compound  space group  system  experiment  functional  result
CdGa2SnAs4  I-42m  at a temperature of 600 K  -  r2SCAN+rVV10  phononic part of the thermal conductivity for heat flow along the crystallographic a axis 5.3 W/m·K; phonon thermal conductivity along b 5.3 W/m·K; lattice thermal conductivity κ_l in the c direction 4.7 W/m·K
ZnInCrSe4  Imma  at 600 K  -  DFT-r2SCAN  phononic part of the thermal conductivity for heat flow along the crystallographic a axis 2.5 W/m·K; phonon thermal conductivity along b 2.1 W/m·K; lattice thermal conductivity κ_l in the c direction 2.3 W/m·K
TlSbTe2  R-3m  at a temperature of 300 K  thermal conductivity 0.6 W/(m K) (α-NaFeO2 type, lattice part)  r2SCAN+rVV10  lattice component of thermal conductivity (κ_l) 1.1 W/m·K; lattice thermal conductivity κ_l in the absence of isotopic disorder 1.1 W/m·K; κ_lat (grain size 100 nm) 0.98 W/m·K; lattice thermal diffusivity (D_lat) 0.92 mm²/s; constant-volume volumetric heat capacity ρc_v 1.23 MJ/(m³ K); C_v-weighted anharmonic phonon linewidth as % of frequency 5.7
Ce3ZnAlS7  P63  at a temperature of 300 K  -  DFT-r2SCAN  phononic part of the thermal conductivity for heat flow along the crystallographic a axis 1.4 W/m·K; phonon thermal conductivity along b 1.4 W/m·K; lattice thermal conductivity κ_l in the c direction 2.0 W/m·K
Mg2MnN2  C2/m  at 300 K  -  DFT-r2SCAN  lattice component of thermal conductivity (κ_l) 14 W/m·K; lattice thermal conductivity κ_l in the absence of isotopic disorder 14 W/m·K; κ_lat (grain size 100 nm) 7.7 W/m·K; lattice thermal diffusivity (D_lat) 5.2 mm²/s; constant-volume volumetric heat capacity ρc_v 2.67 MJ/(m³ K); C_v-weighted anharmonic phonon linewidth as % of frequency 1.3
ZnBe2S3  Fdd2  at a temperature of 300 K  -  DFT-r2SCAN  lattice component of thermal conductivity (κ_l) 20 W/m·K; lattice thermal conductivity κ_l in the absence of isotopic disorder 20 W/m·K; κ_lat (grain size 100 nm) 5.8 W/m·K; lattice thermal diffusivity (D_lat) 9.6 mm²/s; constant-volume volumetric heat capacity ρc_v 2.05 MJ/(m³ K); C_v-weighted anharmonic phonon linewidth as % of frequency 0.58
orthorhombic GeS2  Fdd2  at 300 K  -  r2SCAN+rVV10  phononic part of the thermal conductivity for heat flow along the crystallographic a axis 1.3 W/m·K; phonon thermal conductivity along b 1.1 W/m·K; lattice thermal conductivity κ_l in the c direction 0.56 W/m·K
NaGdCl4  P-1  at a temperature of 300 K  -  r2SCAN+rVV10  lattice component of thermal conductivity (κ_l) 0.82 W/m·K; lattice thermal conductivity κ_l in the absence of isotopic disorder 0.83 W/m·K; κ_lat (grain size 100 nm) 0.73 W/m·K; lattice thermal diffusivity (D_lat) 0.52 mm²/s; constant-volume volumetric heat capacity ρc_v 1.59 MJ/(m³ K); C_v-weighted anharmonic phonon linewidth as % of frequency 6.4
ZnPtF6  R-3  at a temperature of 300 K  -  DFT-r2SCAN  phononic part of the thermal conductivity for heat flow along the crystallographic a axis 6.0 W/m·K; phonon thermal conductivity along b 6.0 W/m·K; lattice thermal conductivity κ_l in the c direction 8.6 W/m·K
Ba6ZnRu2O12  C2/m  at a temperature of 600 K  -  DFT-r2SCAN  phononic part of the thermal conductivity for heat flow along the crystallographic a axis 1.9 W/m·K; phonon thermal conductivity along b 2.1 W/m·K; lattice thermal conductivity κ_l in the c direction 2.0 W/m·K
Nb2S9  P-1  at a temperature of 300 K  -  r2SCAN+rVV10  lattice component of thermal conductivity (κ_l) 2.6 W/m·K; lattice thermal conductivity κ_l in the absence of isotopic disorder 2.6 W/m·K; κ_lat (grain size 100 nm) 1.9 W/m·K; lattice thermal diffusivity (D_lat) 1.6 mm²/s; constant-volume volumetric heat capacity ρc_v 1.59 MJ/(m³ K); C_v-weighted anharmonic phonon linewidth as % of frequency 1.5
LiZnPS4  I-4  at a temperature of 300 K  -  DFT-r2SCAN  lattice component of thermal conductivity (κ_l) 5.0 W/m·K; lattice thermal conductivity κ_l in the absence of isotopic disorder 5.1 W/m·K; κ_lat (grain size 100 nm) 2.9 W/m·K; lattice thermal diffusivity (D_lat) 3.1 mm²/s; constant-volume volumetric heat capacity ρc_v 1.64 MJ/(m³ K); C_v-weighted anharmonic phonon linewidth as % of frequency 1.9
Mn2Si(P2O7)2  C2/c  at a temperature of 300 K  -  r2SCAN+U  lattice component of thermal conductivity (κ_l) 2.2 W/m·K; lattice thermal conductivity κ_l in the absence of isotopic disorder 2.2 W/m·K; κ_lat (grain size 100 nm) 1.9 W/m·K; lattice thermal diffusivity (D_lat) 1.0 mm²/s; constant-volume volumetric heat capacity ρc_v 2.10 MJ/(m³ K); C_v-weighted anharmonic phonon linewidth as % of frequency 2.6
GaGeTe  R-3m  at a temperature of 300 K  -  r2SCAN+rVV10  lattice component of thermal conductivity (κ_l) 14 W/m·K; lattice thermal conductivity κ_l in the absence of isotopic disorder 15 W/m·K; κ_lat (grain size 100 nm) 6.5 W/m·K; lattice thermal diffusivity (D_lat) 9.7 mm²/s; constant-volume volumetric heat capacity ρc_v 1.42 MJ/(m³ K); C_v-weighted anharmonic phonon linewidth as % of frequency 0.54
Be2SnSiAs4  I-4  at 300 K  -  DFT-r2SCAN  phononic part of the thermal conductivity for heat flow along the crystallographic a axis 37 W/m·K; phonon thermal conductivity along b 37 W/m·K; lattice thermal conductivity κ_l in the c direction 30 W/m·K
ErVO4  I41/a  at 300 K  -  DFT-r2SCAN  lattice component of thermal conductivity (κ_l) 6.6 W/m·K; lattice thermal conductivity κ_l in the absence of isotopic disorder 6.6 W/m·K; κ_lat (grain size 100 nm) 4.5 W/m·K; lattice thermal diffusivity (D_lat) 2.5 mm²/s; constant-volume volumetric heat capacity ρc_v 2.67 MJ/(m³ K); C_v-weighted anharmonic phonon linewidth as % of frequency 1.7
AgMg3(CO3)4  C2  at a temperature of 600 K  -  DFT-r2SCAN  lattice component of thermal conductivity (κ_l) 2.1 W/m·K; lattice thermal conductivity κ_l in the absence of isotopic disorder 2.1 W/m·K; κ_lat (grain size 100 nm) 1.9 W/m·K; lattice thermal diffusivity (D_lat) 0.62 mm²/s; constant-volume volumetric heat capacity ρc_v 3.38 MJ/(m³ K); C_v-weighted anharmonic phonon linewidth as % of frequency 4.7
La(H2PO2)3  P-1  at a temperature of 300 K  -  DFT-r2SCAN  phononic part of the thermal conductivity for heat flow along the crystallographic a axis 1.5 W/m·K; phonon thermal conductivity along b 1.4 W/m·K; lattice thermal conductivity κ_l in the c direction 1.3 W/m·K
ordered MoSe1.5S0.5  P3m1  at a temperature of 600 K  -  r2SCAN+rVV10  lattice component of thermal conductivity (κ_l) 19 W/m·K; lattice thermal conductivity κ_l in the absence of isotopic disorder 20 W/m·K; κ_lat (grain size 100 nm) 11 W/m·K; lattice thermal diffusivity (D_lat) 9.4 mm²/s; constant-volume volumetric heat capacity ρc_v 2.02 MJ/(m³ K); C_v-weighted anharmonic phonon linewidth as % of frequency 0.60
NiPdS4  C2/c  at 600 K  -  r2SCAN+rVV10  phononic part of the thermal conductivity for heat flow along the crystallographic a axis 4.0 W/m·K; phonon thermal conductivity along b 0.55 W/m·K; lattice thermal conductivity κ_l in the c direction 3.5 W/m·K
MgB2O4  Pbcn  at a temperature of 300 K  -  DFT-r2SCAN  lattice component of thermal conductivity (κ_l) 6.7 W/m·K; lattice thermal conductivity κ_l in the absence of isotopic disorder 7.0 W/m·K; κ_lat (grain size 100 nm) 5.9 W/m·K; lattice thermal diffusivity (D_lat) 2.7 mm²/s; constant-volume volumetric heat capacity ρc_v 2.43 MJ/(m³ K); C_v-weighted anharmonic phonon linewidth as % of frequency 2.1
Ni2Co(PO4)2  P21  at a temperature of 600 K  -  r2SCAN+U  lattice component of thermal conductivity (κ_l) 3.1 W/m·K; lattice thermal conductivity κ_l in the absence of isotopic disorder 3.1 W/m·K; κ_lat (grain size 100 nm) 2.6 W/m·K; lattice thermal diffusivity (D_lat) 0.93 mm²/s; constant-volume volumetric heat capacity ρc_v 3.34 MJ/(m³ K); C_v-weighted anharmonic phonon linewidth as % of frequency 3.7
LaSbO4  P21/c  at a temperature of 600 K  -  DFT-r2SCAN  lattice component of thermal conductivity (κ_l) 1.6 W/m·K; lattice thermal conductivity κ_l in the absence of isotopic disorder 1.6 W/m·K; κ_lat (grain size 100 nm) 1.4 W/m·K; lattice thermal diffusivity (D_lat) 0.63 mm²/s; constant-volume volumetric heat capacity ρc_v 2.59 MJ/(m³ K); C_v-weighted anharmonic phonon linewidth as % of frequency 3.8
Ca5Al2Si2N8  Pbcn  at a temperature of 600 K  -  DFT-r2SCAN  lattice component of thermal conductivity (κ_l) 2.8 W/m·K; lattice thermal conductivity κ_l in the absence of isotopic disorder 2.8 W/m·K; κ_lat (grain size 100 nm) 2.4 W/m·K; lattice thermal diffusivity (D_lat) 0.96 mm²/s; constant-volume volumetric heat capacity ρc_v 2.90 MJ/(m³ K); C_v-weighted anharmonic phonon linewidth as % of frequency 3.7